Simulation summary

According to r²SCAN, orthorhombic CuYZn<sub>2</sub> in Cmcm has an Y-site V<sub>zz</sub> of 3.45 ×10²¹ V/m², an yttrium electric field gradient (EFG) asymmetry parameter of 0.77, a Cu-site V<sub>zz</sub> of 5.14 ×10²¹ V/m², a copper electric field gradient (EFG) asymmetry parameter of 0.19, a Cu quadrupolar coupling constant C<sub>Q</sub> (absolute value) of 27.3 MHz and a position of the highest-frequency peak in the copper NQR spectrum of 13.8 MHz.
At the r²SCAN level, orthorhombic GdKTe<sub>6</sub>Th in Imm2 shows a volumetric mass density of 6.06 g/cm^3, an energy above the lowest-energy combination of other phases of 19 meV per atom and an atomization energy per atom of 3.95 eV/atom.
At the r²SCAN level, magnetoplumbite-type Ga<sub>12</sub>O<sub>19</sub>Pb shows a m<sub>h</sub>* (ab plane) of 2.9 m_0.
According to r²SCAN, monoclinic Cu<sub>2</sub>Ga<sub>2</sub>Ni<sub>5</sub> in C2/m has a shear modulus of elasticity of 63.4 GPa, an elastic modulus (E) of 170 GPa, a Poisson's ratio σ of 0.34, a volumetric mass density of 9.12 g/cm^3, an inverse volume compressibility of 182 GPa and an A<sub>U</sub> of 2.2.
At the r2SCAN+rVV10 level, orthorhombic SnCl<sub>4</sub>·2H<sub>2</sub>O in Pbcn shows a shear modulus of elasticity of 8.0 GPa, an elastic modulus (E) of 20.0 GPa, a Poisson's ratio σ of 0.26, a volumetric mass density of 2.74 g/cm^3, an inverse volume compressibility of 12.2 GPa and an A<sub>U</sub> of 0.97.
According to r2SCAN+rVV10, Si<sub>0.85</sub>Ca<sub>0.15</sub>O<sub>0.705</sub>N<sub>0.763</sub> glass (remark: a learned potential made the glass) has a specific mass of 2.83 g/cm^3.
According to HSE, trigonal Cl<sub>6</sub>SnZn in P3 has an energy relative to the R-3 ordering of 2.905 meV per atom.
At the r²SCAN level, tetragonal BeGeMgO<sub>4</sub> in I-4 shows an O-site V<sub>zz</sub> of 9.07 ×10²¹ V/m², an oxygen electric field gradient (EFG) asymmetry parameter of 0.48, an O quadrupolar coupling constant C<sub>Q</sub> (absolute value) of 5.61 MHz and a position of the highest-frequency peak in the oxygen NQR spectrum of 1.62 MHz.
At the r²SCAN level, the (100) facet of monoclinic Gd<sub>2</sub>O<sub>15</sub>W<sub>4</sub> in P2<sub>1</sub>/c shows an E<sub>vac</sub> − E<sub>VBM</sub> of 7.98 eV.
According to PET-OMat-S (machine-learned potential), PbCdSn2Se4 in Pmmm has a bulk modulus K of 47 GPa.
At the r2SCAN with HSE06's shift level, (ZrO<sub>2</sub>)<sub>0.464</sub>(La<sub>2</sub>O<sub>3</sub>)<sub>0.19</sub>(TiO<sub>2</sub>)<sub>0.345</sub> glass (remark: a learned potential made the glass) shows a calculated optical band gap E<sub>g</sub> from the Tauc plot of 4.58 eV and a n at 633 nm of 2.166.
According to r²SCAN, orthorhombic HfMoNb in Amm2 has a number of 5d electrons per hafnium atom in filled states of 2.8, a band center ε_5d − E<sub>F</sub> of occupied Hf states of -1.43 eV, a number of 4d electrons per niobium atom in filled states of 4.3, a band center ε_4d − E<sub>F</sub> of occupied Nb states of -1.80 eV, a number of 4d electrons per molybdenum atom in filled states of 5.3 and a band center ε_4d − E<sub>F</sub> of occupied Mo states of -2.03 eV.
According to HISS, Pb3GeSe4 in Pm (Pm order) has a calculated band-gap energy of 0.72 eV.
According to r2SCAN+rVV10, triclinic C<sub>28</sub>H<sub>20</sub>N<sub>6</sub> in P-1 has a density of states effective mass for electrons of 7.9 m_0, a conduction-band effective DOS at 300 K of 5.5e+20 per cm³, an energy difference between the first and second conduction bands of 1.00 eV, a hole effective mass m<sub>h</sub>* of 4.1 m_0, a hole density-of-states effective mass of 4.5 m_0 and an effective density of states at the valence band edge at 300 K of 2.4e+20 per cm³.
At the MS-PBEl level, VW in Fd-3m shows an electronic density of states near the Fermi level (within about 0.2 eV) of 0.916 states/eV per atom and a mean Fermi velocity ⟨v<sub>F</sub>⟩ of 5.068 10⁵ m/s.
At the r2SCAN+rVV10 level, Fm-3m SrO(100) on Pc Ag2ZnSiO4(010) shows a separation work of 1.08 J m-2, a minimum distance across the interface d<sub>min</sub> of 1.98 Å and an interface dipole potential of -2.32 eV.